DFT results

Na3PdRh3S8 [R-3m] | DFT-r2SCAN | field gradient Vzz (Na): -0.25 ×10²¹ V/m² | field gradient's asymmetry (Na): 0.53 | quadrupole coupling size (Na): 0.637 MHz | highest NQR line (Na): 0.333 MHz | field gradient Vzz (Rh): 3.15 ×10²¹ V/m² | field gradient's asymmetry (Rh): 0.17